Calculated properties

r2SCAN meta-GGA run on SrAg3Ga9 (C2/m) finished: occupation n_4d per Ag atom = 9.7, silver 4d band centre (filled states only, Fermi level at zero) = -5.63 eV, occupation n_4s per Ga atom = 1.3, gallium 4s band centre (filled states only, Fermi level at zero) = -5.86 eV, occupation n_4p per Ga atom = 2.1, gallium 4p band centre (filled states only, Fermi level at zero) = -3.89 eV
r2SCAN meta-GGA run on LaIn2 (P6/mmm) finished: occupation n_5d per La atom = 2.2, lanthanum 5d band centre (filled states only, Fermi level at zero) = -1.80 eV, occupation n_4f per La atom = 0.1, lanthanum 4f band centre (filled states only, Fermi level at zero) = -1.32 eV, occupation n_5s per In atom = 1.0, indium 5s band centre (filled states only, Fermi level at zero) = -6.03 eV
r2SCAN+rVV10 run on Rb3Na2CuP2 (P6_3/mmc) finished: occupation n_4p per Rb atom = 6.0, occupied Rb 4p band centre relative to the VBM = -12.23 eV, occupation n_3d per Cu atom = 9.8, occupied Cu 3d band centre relative to the VBM = -2.28 eV, occupation n_3p per P atom = 4.7, occupied P 3p band centre relative to the VBM = -1.29 eV
r2SCAN meta-GGA run on La3ZrAl8 (R3m) finished: occupation n_3p per Al atom = 2.1, aluminum 3p band centre (filled states only, Fermi level at zero) = -3.01 eV
r2SCAN meta-GGA run on Y2PtAuIn4 (Amm2) finished: occupation n_5s per In atom = 1.1, indium 5s band centre (filled states only, Fermi level at zero) = -6.36 eV, occupation n_5p per In atom = 2.3, indium 5p band centre (filled states only, Fermi level at zero) = -3.26 eV
r2SCAN meta-GGA run on In5GaSn4 (P4/mmm) finished: occupation n_4p per Ga atom = 1.7, gallium 4p band centre (filled states only, Fermi level at zero) = -3.60 eV, occupation n_5s per Sn atom = 1.6, tin 5s band centre (filled states only, Fermi level at zero) = -6.50 eV, occupation n_5p per Sn atom = 2.3, tin 5p band centre (filled states only, Fermi level at zero) = -3.07 eV
r2SCAN+U run on Ag5Co3F12 (P-62m) finished: occupation n_4d per Ag atom = 9.9, silver 4d band centre (filled states only, Fermi level at zero) = -0.97 eV, occupation n_3d per Co atom = 7.0, cobalt 3d band centre (filled states only, Fermi level at zero) = -3.20 eV, occupation n_2p per F atom = 5.7, fluorine 2p band centre (filled states only, Fermi level at zero) = -4.11 eV
r2SCAN+rVV10 run on LaIn2Sb2 (Cmcm) finished: occupation n_5p per In atom = 1.7, indium 5p band centre (filled states only, Fermi level at zero) = -3.54 eV, occupation n_5s per Sb atom = 1.6, antimony 5s band centre (filled states only, Fermi level at zero) = -9.09 eV, occupation n_5p per Sb atom = 3.4, antimony 5p band centre (filled states only, Fermi level at zero) = -2.47 eV
r2SCAN meta-GGA run on VPd12Bi3 (P4/mmm) finished: occupation n_6p per Bi atom = 3.0, bismuth 6p band centre (filled states only, Fermi level at zero) = -4.71 eV
r2SCAN meta-GGA run on PdZrF6 (Fm-3m) finished: occupation n_4d per Pd atom = 8.2, occupied Pd 4d band centre relative to the VBM = -1.13 eV, occupation n_4d per Zr atom = 1.5, occupied Zr 4d band centre relative to the VBM = -4.30 eV, occupation n_2p per F atom = 5.6, occupied F 2p band centre relative to the VBM = -3.35 eV
r2SCAN+rVV10 run on Tl2PtBr4Cl2 (C2/m) finished: occupation n_6s per Tl atom = 2.0, occupied Tl 6s band centre relative to the VBM = -3.04 eV, occupation n_6p per Tl atom = 0.8, occupation n_5d per Pt atom = 8.2, occupied Pt 5d band centre relative to the VBM = -3.53 eV, occupation n_4p per Br atom = 5.2
r2SCAN meta-GGA run on double perovskite LiLa2IrO6 finished: occupation n_5d per La atom = 1.1, occupied La 5d band centre relative to the VBM = -3.83 eV, occupation n_4f per La atom = 0.2, occupied La 4f band centre relative to the VBM = -2.80 eV, occupation n_5d per Ir atom = 6.3, occupied Ir 5d band centre relative to the VBM = -4.52 eV
r2SCAN meta-GGA run on Gd5Ru2 (C2/c) finished: occupation n_5d per Gd atom = 2.0, gadolinium 5d band centre (filled states only, Fermi level at zero) = -1.73 eV, occupation n_4f per Gd atom = 7.0, gadolinium 4f band centre (filled states only, Fermi level at zero) = -5.25 eV, occupation n_4d per Ru atom = 7.5, ruthenium 4d band centre (filled states only, Fermi level at zero) = -2.00 eV
r2SCAN meta-GGA run on SmTiGe (P4/nmm) finished: occupation n_5d per Sm atom = 2.2, samarium 5d band centre (filled states only, Fermi level at zero) = -1.59 eV, occupation n_3d per Ti atom = 2.8, titanium 3d band centre (filled states only, Fermi level at zero) = -1.23 eV, occupation n_4s per Ge atom = 1.4, germanium 4s band centre (filled states only, Fermi level at zero) = -8.38 eV
r2SCAN meta-GGA run on SrRhZnGe2 (I-4m2) finished: occupation n_4p per Ge atom = 3.4, germanium 4p band centre (filled states only, Fermi level at zero) = -3.02 eV
r2SCAN meta-GGA run on MgPtAl (P-62m) finished: occupation n_5d per Pt atom = 9.3, platinum 5d band centre (filled states only, Fermi level at zero) = -3.95 eV, occupation n_3p per Al atom = 2.5, aluminum 3p band centre (filled states only, Fermi level at zero) = -3.92 eV